DFT results

## ZnAl4As4S (R3m, rhombohedral)
r2SCAN meta-GGA results
volume of the unit cell (hexagonal axes, 30 atoms): 668.6 Å³

## BaSnO2 (P21/c, monoclinic)
GGA-PBE results
volume of the unit cell (16 atoms): 327.1 Å³

## aluminum orthotantalate (I41/a, tetragonal)
r2SCAN meta-GGA results
volume of the unit cell (Z = 4): 229.9 Å³

## Rb4Li4TeSe3 (I4mm)
mBEEF results
volume of the unit cell: 674.7 Å³
number of formula units Z: 2

## Sc2SeO (R-3m, rhombohedral)
SevenNet-l3i5 (machine-learned potential) results
volume of the unit cell (hexagonal axes): 183.9 Å³
number of formula units Z: 3
volume per atom: 15.32 Å³

## ordered W0.5Mo0.5O3 (P4/nmm, tetragonal)
PET-MAD-S 1.6 (machine-learned potential) results
volume of the unit cell (16 atoms): 225.0 Å³

## Ta2Os3In (P-3m1, trigonal)
r2SCAN meta-GGA results
volume of the unit cell (6 atoms): 96.48 Å³

## Mg2SSe (R-3m, rhombohedral)
GGA-PBEsol results
volume of the unit cell (hexagonal axes): 450.1 Å³
number of formula units Z: 6

## Ti3C2Si MAX phase
HISS results
volume of the unit cell (Z = 2): 140.1 Å³

## LaLuNb2S8 (I-4, tetragonal)
GGA-PBEsol results
volume of the unit cell (24 atoms): 542.4 Å³

## TaV2 (Cmmm)
SevenNet-l3i5 (machine-learned potential) results
volume of the unit cell: 180.9 Å³
number of atoms in the cell: 12
volume per atom: 15.07 Å³

## In4Al2NAs5 (P3m1, trigonal)
r2SCAN meta-GGA results
volume of the unit cell: 290.6 Å³
number of atoms in the cell: 12

## MgZnTe2 (P-4m2, tetragonal)
HSE06 hybrid DFT results
volume of the unit cell: 125.4 Å³
number of formula units Z: 1

## AlB4P5 (R3m, rhombohedral)
HISS results
volume of the unit cell (hexagonal axes, 30 atoms): 390.8 Å³
volume per atom: 13.03 Å³

## Ge2Sb2Se5 (Cm, monoclinic)
SevenNet-l3i5 (machine-learned potential) results
volume of the unit cell: 490.6 Å³
number of atoms in the cell: 18

## Ba2CuIr3O12 (C2/m, monoclinic)
r2SCAN meta-GGA results
volume of the unit cell (Z = 2): 482.4 Å³

## TaNb3C4 (Pm-3m, cubic)
GGA-PBE results
volume of the unit cell: 90.00 Å³
number of formula units Z: 1

## selenious anhydride (P21, monoclinic)
SevenNet-l3i5+D3(BJ) (machine-learned potential) results
remark: doubtful: it relaxed to a cell whose proportions differ from the given one's by over 8%
volume of the unit cell: 92.00 Å³
number of formula units Z: 2
volume per atom: 15.33 Å³

## alpha′-Ag3In (Pm-3m, cubic)
PET-MAD-S 1.6 (machine-learned potential) results
volume of the unit cell: 73.76 Å³
number of formula units Z: 1

## Ir4Al (I4/m)
GGA-PBEsol results
volume of the unit cell (10 atoms): 139.9 Å³

## indium(II) telluride (R-3m, rhombohedral)
r2SCAN+D3(BJ) results
volume of the unit cell (hexagonal axes, Z = 6): 433.3 Å³
volume per atom: 36.11 Å³

## NaFeO6Cl (P312, trigonal)
GGA-PBEsol results
volume of the unit cell: 98.81 Å³
number of formula units Z: 1
volume per atom: 10.98 Å³

## C34H30N4S2 (P-1, triclinic)
r2SCAN+rVV10 results
volume of the unit cell: 666.4 Å³
number of formula units Z: 1
volume per atom: 9.520 Å³

## dibarium nitride (R-3m, rhombohedral)
r2SCAN+rVV10 results
volume of the unit cell (hexagonal axes, 9 atoms): 312.2 Å³

## Li6Ba2Cd (P4/mmm, tetragonal)
r2SCAN meta-GGA results
volume of the unit cell: 273.2 Å³
number of atoms in the cell: 9
volume per atom: 30.36 Å³

## NaAg2 (Fd-3m, cubic)
vdW-DF-cx results
volume of the unit cell (24 atoms): 491.6 Å³

## PaVO5 (C2/c, monoclinic)
r2SCAN meta-GGA results
volume of the unit cell: 477.4 Å³
number of atoms in the cell: 28

## InPS3 (Immm, orthorhombic)
r2SCAN meta-GGA results
volume of the unit cell: 495.4 Å³
number of formula units Z: 4

## ruthenium tetraoxide (C2/c, monoclinic)
rev-vdW-DF2 results
volume of the unit cell (20 atoms): 306.1 Å³

## MnTi6TeO16 (Cmm2, orthorhombic)
r2SCAN+U results
volume of the unit cell: 517.4 Å³
number of formula units Z: 2

## MgBa2Ca2Pd3O8 (P4/mmm, tetragonal)
GGA-PBEsol results
volume of the unit cell: 249.3 Å³
number of atoms in the cell: 16

## Eu2BiSb2 (Immm, orthorhombic)
r2SCAN meta-GGA results
volume of the unit cell: 316.7 Å³
number of formula units Z: 2